1. Na2TiGeS5 in Cmc21: r²SCAN + SOC spin-splitting energy ΔE (VB) 0.00 meV, spin-orbit-induced spin splitting in the conduction band 0.00 meV
2. Ba2GeSb4S10 in P42/mbc, antisite Ba on the Sb sublattice (Ba_Sb), Wyck. 8h, x/a = 0.04, y/b = 0.84, z/c = 0, allowed chemical potentials that minimize the defect's E_f: r²SCAN+rVV10 with HSE06 band edges defect formation enthalpy with the Fermi energy at midgap 0.71 eV
3. α-Fe2O(PO4): r²SCAN+U splitting between the top valence band and the next same-spin band 0.00 eV
4. KLiRuF6 in P312: r²SCAN shifted to the HSE06 gap calculated onset energy in excess of the band gap E_g 0.01 eV, direct optical absorption onset E_onset at 10 μm⁻¹ 6.25 eV, absorption coefficient at 589 nm from direct transitions 0.00 per μm, theoretical maximum power conversion efficiency of a 0.5 μm thick solar cell from direct absorption 2.5 %
5. KIrS2 in P-3m1, constrained to the KIrSe2 lattice: DFT (PBEsol) lowest zone-center optical phonon frequency (negative if imaginary) 67.08 cm-1, orientationally averaged electronic relative permittivity ε_r,∞ 9.202, direction-averaged n(0) 3.034
6. ZnMoN2 in P63/mmc: r²SCAN + SOC (remark: The undoped crystal's own electrons and holes change the coefficient by 10 μV/K or more up to 10¹⁹ per cm³ at 600 K and up to 10¹⁹ at 900 K, and the second set's often at heavier doping and lower temperature too. Those values, of which some even have their sign reversed, hang on the gap, and on giving electrons and holes the same relaxation time. r2SCAN usually makes a gap too narrow. HSE06 gives these bands a gap of 0.98 eV) Seebeck tensor component S_aa at 600 K without doping -95 uV/K, Seebeck tensor component S_aa at 900 K without doping -76 uV/K, undoped c-axis Seebeck coefficient at room temperature -362 uV/K, undoped c-axis Seebeck coefficient at 600 K -234 uV/K, undoped c-axis Seebeck coefficient at 900 K -181 uV/K
7. LiAsN2 in I-42d: r2SCAN meta-GGA harmonic mean of the directional hole effective masses 1.548 m_0
8. Na2Mn2OSe2 in I4/mmm: r2SCAN meta-GGA shortest Mn–O bond length 2.08 Å, shortest Na–O bond length 2.54 Å, shortest Mn–Se bond length 2.82 Å
9. Sc6GeP2Se3 in C2/m: r2SCAN meta-GGA principal EFG component V_zz at the Ge site 0.32 ×10²¹ V/m², EFG asymmetry parameter η at the Ge site 0.96, Ge quadrupolar coupling constant C_Q (absolute value) 1.51 MHz, highest nuclear quadrupole resonance frequency of germanium 0.232 MHz, principal EFG component V_zz at the P site -0.16 ×10²¹ V/m², EFG asymmetry parameter η at the P site 0.83
10. CaPt4Au in F-43m, Au-197 Moessbauer spectrometry: r2SCAN meta-GGA Au Mössbauer ΔE_Q 0.00 mm/s
11. ZrTeS in R3m: r²SCAN+rVV10 calculated band gap including spin-orbit coupling 0.00 eV
12. Ag5SbS4 in Cmc21, CB electrons: r²SCAN + SOC (remark: The undoped crystal's own electrons and holes change the coefficient by 10 μV/K or more up to 10¹⁸ per cm³ at 900 K, and the second set's often at heavier doping and lower temperature too. Those values hang on the gap, and on giving electrons and holes the same relaxation time. r2SCAN usually makes a gap too narrow. HSE06 gives these bands a gap of 1.54 eV) maximum PF/τ at 900 K 24 ×10¹⁰ W/(m K² s)
13. NaBa2ReN4 in P21/m: r²SCAN shifted to the HSE06 gap refractive index extrapolated to infinite wavelength 2.28, ε_inf 5.19, index of refraction n for 589 nm light 2.39, optical birefringence (λ → ∞) 0.070, optical birefringence at 589 nm 0.092, Abbe number V_d 15
14. YPd2Al3 in P6/mmm, neutral Pd monovacancy (V_Pd), 54-site supercell, all Δμ = 0 relative to the elemental phases: HSE06 hybrid DFT (remark: doubtful: it includes the strain energy of another functional's geometry) formation energy E_f 2.86 eV
15. Ba5AuO in C2/c: r2SCAN meta-GGA ω_p 1.28 eV, rms Fermi velocity ⟨v_F²⟩^(1/2) 2.16 ×10⁵ m/s, ρλ 70.7 ×10⁻¹⁶ Ω m², ħω_p,min 1.18 eV, largest principal plasma frequency 1.33 eV, ρλ product along the best axis 63.8 ×10⁻¹⁶ Ω m²
16. ZrAuSn in Pnma: DFT (PBEsol) electronic DOS in a window of about ±0.4 eV centered on the Fermi energy 0.452 states/eV per atom
17. LuOsSi3 in I4mm: HSEsol+SOC lowest zone-center optical phonon frequency (negative if imaginary) 98.17 cm-1
18. CsNaCeF6 in P-31c: r2SCAN meta-GGA V/N 22.3 Å3/atom
19. BaYAgTeSe2 in Cmcm, electrons: r²SCAN + SOC Seebeck coefficient (1e+18 cm⁻³ doping, 600 K) -571 uV/K, Seebeck coefficient (1e+19 cm⁻³ doping, 600 K) -374 uV/K, Seebeck coefficient (1e+20 cm⁻³ doping, 600 K) -185 uV/K, Seebeck coefficient (1e+21 cm⁻³ doping, 600 K) -55 uV/K
20. OsPS in P21/c: r²SCAN + SOC (remark: The undoped crystal's own electrons and holes change the coefficient by 10 μV/K or more up to 10¹⁹ per cm³ at 900 K, and the second set's often at heavier doping and lower temperature too. Those values hang on the gap, and on giving electrons and holes the same relaxation time. r2SCAN usually makes a gap too narrow. HSE06 gives these bands a gap of 1.56 eV) σ/τ at zero doping and T = 600 K 0.00076 ×10¹⁸ per Ω m s, σ/τ at zero doping and T = 900 K 0.035 ×10¹⁸ per Ω m s
21. WAu5 in R32: HSE06 hybrid DFT calculated VBM–CBM gap 0.00 eV
22. Cu2BeSnS4 in I-42m, Fe atom occupying a Sn lattice site (Fe_Sn): DD-RSH-CAM acceptor level (0/-) above E_v 0.62 eV, acceptor level (0/-) below E_c 0.91 eV, double acceptor level (-/2-) above E_v 1.50 eV, double acceptor level (-/2-) below E_c 0.04 eV
23. MgNb4O10 in P1, p-type carriers: r²SCAN + SOC (remark: The undoped crystal's own electrons and holes change the coefficient by 10 μV/K or more up to 10¹⁹ per cm³ at 600 K and up to 10²⁰ at 900 K, and the second set's often at heavier doping and lower temperature too. Those values, of which some even have their sign reversed, hang on the gap, and on giving electrons and holes the same relaxation time. r2SCAN usually makes a gap too narrow. HSE06 gives these bands a gap of 1.26 eV) Seebeck coefficient (1e+18 cm⁻³ doping, 600 K) -116 uV/K, Seebeck coefficient (1e+19 cm⁻³ doping, 600 K) 418 uV/K, Seebeck coefficient (1e+20 cm⁻³ doping, 600 K) 362 uV/K, Seebeck coefficient (1e+21 cm⁻³ doping, 600 K) 167 uV/K
24. K4BiPu3O12 in I4/mmm: r2SCAN meta-GGA CBM effective mass 1.20 m_0
25. Rh2PtSn4 in C2/m: r2SCAN meta-GGA ω_p 4.30 eV, rms Fermi velocity ⟨v_F²⟩^(1/2) 6.63 ×10⁵ m/s, ρλ 18.3 ×10⁻¹⁶ Ω m², ħω_p,min 3.18 eV, largest principal plasma frequency 4.91 eV, ρλ product along the best axis 14.8 ×10⁻¹⁶ Ω m²
26. CaAg(SO4)2 in P-1: r2SCAN meta-GGA principal EFG component V_zz at the Ag site 4.34 ×10²¹ V/m², EFG asymmetry parameter η at the Ag site 0.71, principal EFG component V_zz at the Ca site -2.39 ×10²¹ V/m², EFG asymmetry parameter η at the Ca site 0.10, Ca quadrupolar coupling constant C_Q (absolute value) 2.36 MHz, highest nuclear quadrupole resonance frequency of calcium 0.505 MHz
27. Rb2MgIBr3 in Immm: PET-MAD-S 1.6+D3(BJ) (machine-learned potential) lowest zone-center optical phonon frequency (negative if imaginary) 15.89 cm-1
28. Ag2CdGeSe4 in Pmn21: r²SCAN+rVV10 G-modulus 13 GPa, tensile modulus 35 GPa
29. SrCeVO4 in I4mm: r²SCAN+U cerium 5d occupation number per atom 1.2, Ce 5d-band center vs. VBM (occupied states) -4.33 eV, cerium 4f occupation number per atom 1.2, Ce 4f-band center vs. VBM (occupied states) -0.35 eV, vanadium 3d occupation number per atom 3.1, V 3d-band center vs. VBM (occupied states) -2.74 eV
30. Ca3Ga2P4 in C2/c, (1 0 0) face: r2SCAN meta-GGA E_surf 0.69 J/m²
31. AlBN2 in P-4m2, -1% equibiaxial strain in (001): DFT-LDA E(ε) − E(0) 2.739 meV per atom, mean in-plane stress σ_∥ (positive = tensile) -5.534 GPa
32. ordered Ta0.5Nb0.5Pd2 in Pmmm: r2SCAN meta-GGA density of states at the Fermi level 0.58 per eV per atom